Calculated properties

Q: What does PET-OMat-S (machine-learned potential) give for cobalt monoboride [Cmcm]?
A: The cell volume V (Z = 4) is 62.52 Å³.

Task: estimate the TPSSh result for Cu$_3$O$_3$TeV [R3m].
Answer: volume of the conventional unit cell (hexagonal axes) 412.1 Å³ and number of atoms in the cell 24

Task: estimate the r2SCAN result for CaHg$_4$O$_8$Sr$_3$ [Pm].
Answer: cell volume V 248.8 Å³, number of atoms in the cell 16 and volume per atom 15.55 Å³

Task: estimate the HSE06 result for BaK$_2$SnTe$_4$ [I$\bar{4}$2m].
Answer: unit-cell volume (Z = 2) 614.4 Å³

Q: What does PET-OMat-S (machine-learned potential) give for heazlewoodite (nickel subsulfide)?
A: The unit-cell volume (hexagonal axes) is 200.3 Å³ and the number of atoms in the cell is 15.

Task: estimate the PBEsol result for Fe$_2$Pd$_5$Pt [P4/mmm].
Answer: unit cell volume 112.3 Å³ and number of formula units Z 1

Q: What does r2SCAN give for Cd$_2$HgSeTe$_2$ [Imm2]?
A: The volume of the unit cell (Z = 2) is 398.4 Å³.

Q: What does PBE give for CaPbTi2O6 [P4mm]?
A: The volume of the conventional unit cell is 133.8 Å³, the number of atoms in the cell is 10 and the volume per atom is 13.38 Å³.

Q: What does r2SCAN+rVV10 give for MoNS [P6$_3$/mmc]?
A: The unit cell volume is 162.0 Å³, the number of formula units Z is 4 and the volume per atom is 13.50 Å³.

Task: estimate the PET-MAD-S 1.6 (machine-learned potential) result for GeSi$_2$Ta$_2$V [Cmmm].
Answer: cell volume (12 atoms) 182.7 Å³ and volume per atom 15.23 Å³

Q: What does LDA give for As$_4$Br$_4$SSe$_3$ [Cm]?
A: The cell volume V is 593.0 Å³ and the number of formula units Z is 2.

Q: What does PET-OMat-S (machine-learned potential) give for Ca$_3$Ge$_2$Sr [Pmc2$_1$]?
A: The unit-cell volume (12 atoms) is 356.5 Å³.

Task: estimate the PBEsol result for Y8AsP3Sb4 [I4/mmm].
Answer: volume of the conventional unit cell 820.2 Å³, number of atoms in the cell 32 and volume per atom 25.63 Å³

Q: What does r2SCAN give for TiVO4 [Pmc21]?
A: The cell volume V is 191.8 Å³, the number of formula units Z is 2 and the volume per atom is 15.98 Å³.

Task: estimate the r2SCAN result for cubic niobium carbide.
Answer: unit cell volume 90.01 Å³ and number of formula units Z 4

Q: What does MS2 give for C15 LaMg$_2$ [Fd$\bar{3}$m]?
A: The cell volume is 664.8 Å³ and the number of formula units Z is 8.